ordered W₀.₅Mo₀.₅ in Fd-3m | r²SCAN | formation energy 0.00 eV per atom